{"formula": "cadmium bromide", "sg": "#225", "xc": "RPA@r²SCAN", "formation energy [eV atom⁻¹]": -0.82, "experimental value": "CdBr2 (R-3m): formation enthalpy = -316.2 kJ/mol (298 K)"}
{"formula": "RbZn4P2As", "sg": "#123", "xc": "PBEsol", "formation energy [eV atom⁻¹]": -0.27}
{"formula": "FrNpS2 (francium neptunium sulfide)", "sg": "#194", "xc": "r²SCAN+rVV10", "formation energy [eV atom⁻¹]": -1.88}
{"formula": "livingstonite HgSb4S8", "xc": "optB86b-vdW", "formation energy [eV atom⁻¹]": -0.28}
{"formula": "Ti3N2O3", "sg": "#63", "xc": "r2SCAN", "formation energy [eV atom⁻¹]": -2.61}
{"formula": "LaPdP (lanthanum palladium phosphide)", "sg": "#109", "xc": "BEEF-vdW", "formation energy [eV atom⁻¹]": -1.27}
{"formula": "La-Pd-Au compound La2PdAu3", "sg": "#25", "xc": "r2SCAN", "formation energy [eV atom⁻¹]": -0.87}
{"formula": "Sc2PtSi2 (scandium platinum silicide)", "sg": "#12", "xc": "r2SCAN", "formation energy [eV atom⁻¹]": -1.09}
{"formula": "PbCd2ZnSe4", "sg": "Cm", "xc": "HSE06", "formation energy [eV atom⁻¹]": -0.65}
{"formula": "TiCrB3", "sg": "Cmcm", "xc": "r2SCAN", "formation energy [eV atom⁻¹]": -0.79}
{"formula": "Mg2Hf5Zr3Zn2", "sg": "Imm2", "xc": "r2SCAN", "formation energy [eV atom⁻¹]": -0.08}
{"formula": "La2RhAs2 (lanthanum rhodium arsenide)", "sg": "#194", "xc": "r²SCAN+rVV10", "formation energy [eV atom⁻¹]": -1.45}
{"formula": "C24H16Mo3N4O9", "sg": "#5", "xc": "r²SCAN+rVV10", "formation energy [eV atom⁻¹]": -0.43}
{"formula": "zinc blende boron phosphide", "xc": "r2SCAN", "formation energy [eV atom⁻¹]": -0.48, "experimental value": "formation enthalpy = -27.6 kcal/mol (cubic, 298 K)"}
{"formula": "Cu5S2SeTe2", "sg": "#160", "xc": "PET-OMat-S (machine-learned potential)", "formation energy [eV atom⁻¹]": -0.11}
{"formula": "La3SbO3", "sg": "#12", "xc": "r²SCANh", "formation energy [eV atom⁻¹]": -3.13}
{"formula": "NiMnIn2O6", "sg": "P21/c", "xc": "r²SCAN+U", "formation energy [eV atom⁻¹]": -1.75}
{"formula": "Hf-Nb-Mn compound HfNb3Mn4", "sg": "#123", "xc": "r2SCAN", "formation energy [eV atom⁻¹]": 0.01}
{"formula": "Ir-Ag-Cu-Al compound IrAg2CuAl4", "sg": "#156", "xc": "PBEsol", "formation energy [eV atom⁻¹]": -0.29}
{"formula": "GeTaSe4", "sg": "P2/c", "xc": "r²SCAN+rVV10", "formation energy [eV atom⁻¹]": -0.59}
{"formula": "RbAu2PSe4", "sg": "#23", "xc": "HSE06", "formation energy [eV atom⁻¹]": -0.44}
{"formula": "ScMg2Si2 (scandium magnesium silicide)", "sg": "#14", "xc": "r2SCAN", "formation energy [eV atom⁻¹]": -0.36}
{"formula": "BaGe2F6", "sg": "C2/c", "xc": "r2SCAN", "formation energy [eV atom⁻¹]": -2.89}
{"formula": "ordered Ba0.8Sr0.2Te", "sg": "#139", "xc": "r²SCAN+rVV10", "formation energy [eV atom⁻¹]": -2.09}